Simulation summary

r2SCAN + spin-orbit coupling predicts that Ag3PS3 [No. 14] has a SOC-corrected r2SCAN band gap of 1.65 eV. r2SCAN + spin-orbit coupling predicts that Y4C3 [No. 220] has a SOC-corrected r2SCAN band gap of 0.79 eV. r2SCAN + spin-orbit coupling predicts that YAuTe2 [Cm] has a SOC-corrected r2SCAN band gap of 0.22 eV. r2SCAN + spin-orbit coupling predicts that TlSbTeSe [No. 160] has a SOC-corrected r2SCAN band gap of 0.00 eV. r2SCAN + spin-orbit coupling predicts that Rb3Ca2PaS6 [No. 12] has a SOC-corrected r2SCAN band gap of 2.33 eV. r2SCAN + spin-orbit coupling gives SnH5C2PO3 [No. 9] a SOC-corrected r2SCAN band gap of 4.36 eV. r2SCAN + spin-orbit coupling predicts that CaAg2(CO3)2 [No. 147] has a SOC-corrected r2SCAN band gap of 2.61 eV. r2SCAN + spin-orbit coupling predicts that LiAlI4 [No. 82] has a SOC-corrected r2SCAN band gap of 3.81 eV. r2SCAN + spin-orbit coupling gives HfSe2 [No. 166] a SOC-corrected r2SCAN band gap of 0.53 eV. When HfSe2 (1T) is measured, the band gap is 1.1 eV (indirect).